When BiCuC2O6 [P21, #4] is calculated with r²SCAN+rVV10, the volume is 12.2 A^3/atom. We ran PBEsol on hydrogen on the fluorine site (H_F) in Ag2SrBaTe2F2 [P4mm, #99] (1 out of 8) and found that its substitution energy is 4.94 eV. When AlGaCu [F-43m, #216] is calculated with r2SCAN, the net magnetic moment μ is 0.00 Bohr magnetons per atom. When Ga3K3SeS2Te3 [P1, #1] is calculated with rVV10, the density of states N(E) averaged over approximately EF ± 0.4 eV is 0.148 states/eV per atom. When Ti2Mn2CoIrGe2 [P-4m2] is calculated with r2SCAN, the elastic stiffness constant C11 is 398 GPa, the elastic stiffness constant C12 is 138 GPa, the elastic stiffness constant C13 is 150 GPa, the elastic stiffness constant C33 is 395 GPa, the elastic stiffness constant C44 is 129 GPa and the elastic stiffness constant C66 is 122 GPa. When Pd3Se4 [Fd-3m, #227] is calculated with PET-OMat-S (machine-learned potential), the volume is 21.4 A^3/atom. When Ca4N2S [Cmcm] is calculated with r2SCAN, the maximum phonon frequency is 538 1/cm, the highest LO phonon frequency at Γ is 538 1/cm, the average phonon frequency is 246 1/cm, the θD (from mean phonon frequency) is 473 K, the largest gap in the phonon spectrum is 0 1/cm and the zero-point energy is 45.8 meV atom⁻¹. We ran r²SCAN+rVV10 on sanguite (CuKCl3) [P21/c, #14] and found that its elastic stiffness constant C46 is 0.4 GPa. When Al2Sr3As4 [C2/m, #12] is calculated with AM05 (remark: doubtful: it includes the strain energy of another functional's geometry), the formation energy is -0.96 eV atom⁻¹. When Ni2TiSc [P4/mmm, #123] is calculated with PBEsol, the formation energy is -0.45 eV atom⁻¹. We ran r²SCAN+rVV10 on the P4/nmm Bi2OS2 (001)/R-3m RbHoSe2 (11-20) interface and found that its work of interfacial separation is 0.47 J/m^2, its smallest cross-interface atomic separation is 2.89 Å and its interface dipole (ID) is 0.30 eV. We ran r2SCAN on Hf6CP2 [P21/c, #14] and found that its mean Bader basin volume V_Bader of Hf is 16.9 Å3, its mean Bader basin volume V_Bader of C is 13.4 Å3 and its mean Bader basin volume V_Bader of P is 21.8 Å3. We ran r²SCAN+U on Fe2P5O15 [Pc, #7] and found that its energy above the convex hull is 28 meV atom⁻¹ and its calculated density is 3.10 g/cm3. We ran HSE06+SOC on CdCu2GeTeS3 [Cm, #8] and found that its intrinsic S at 600 K is -603 μV/K and its intrinsic S at 900 K is -395 μV/K. When the P-3m1 Sc2C (0001)/R-3m CdCN2 (01-12) interface is calculated with r²SCAN+rVV10 with HSE06 band edges (remark: this method failed a lab check: a barrier's change between two metals on one substrate), the barrier height ΦBn is 1.72 eV and the barrier height ΦBp is 1.88 eV. We ran r²SCAN shifted to the HSE06 gap on Be2Ag2KF7 [R32, #155] and found that its ordinary index no at 589 nm (E ⊥ c) is 1.53 and its index of refraction along c at a wavelength of 589 nm is 1.50.